Computed values

Pt4Ni4Ga, (100) film, about 8 Å thick (on the ordered crystal's own axes)
functional: MS1
remark: doubtful
WF: 4.62 eV

Sc₂PdAu (#123)
functional: r2SCAN
DOS(EF) (with SOC): 0.62 per eV per atom

Cs₃ScSb₂ (#72)
functional: r²SCAN+rVV10
size of the Sb NMR quadrupolar coupling CQ: 77.5 MHz
highest zero-field quadrupole resonance frequency of the Sb nuclei: 22.6 MHz

Sr₂InO₃F (#129)
functional: r²SCAN shifted to the HSE06 gap
static index of refraction (electronic only): 1.78
electronic part of the relative permittivity (εel): 3.18
n(589 nm): 1.81
optical birefringence (λ → ∞): 0.001
refractive-index anisotropy at 589 nm: 0.001
Vd: 38

calcium difluoride (CaF₂) (#225), calcium divacancy (v_{Ca}–v_{Ca})
functional: HSE06
remark: the host may rearrange around v_Ca–v_Ca(-1); the host may rearrange around v_Ca(0)
pair binding energy (positive means attraction) for v_{Ca}′ + v_{Ca}× ⇌ (v_{Ca}-v_{Ca})′: 1.41 eV

Mg3Ni20P6 (Fm-3m)
functional: r2SCAN
interband imaginary permittivity ε″ at 0.5 eV: 73
interband imaginary permittivity ε″ at 0.75 eV: 52
interband imaginary permittivity ε″ at 1 eV: 50
interband imaginary permittivity ε″ at 1.25 eV: 37
interband imaginary permittivity ε″ at 1.5 eV: 29
interband imaginary permittivity ε″ at 2 eV: 14

tungsten aluminium boride MAB phase
functional: HSE06 + spin-orbit coupling
undoped electrical conductivity over relaxation time along the c axis at 300 K: 210 ×10¹⁸ per Ω m s
undoped electrical conductivity over relaxation time along the c axis at 600 K: 210 ×10¹⁸ per Ω m s
undoped electrical conductivity over relaxation time along the c axis at 900 K: 210 ×10¹⁸ per Ω m s

Ho(CH₃ON)₂(HCO₂)₃ (#5)
functional: r2SCAN
electric field gradient (EFG) Vzz at nitrogen nuclei: -5.32 ×10²¹ V/m²
asymmetry parameter η of the N EFG tensor: 0.25
size of the N NMR quadrupolar coupling CQ: 2.63 MHz
highest zero-field quadrupole resonance frequency of the N nuclei: 2.14 MHz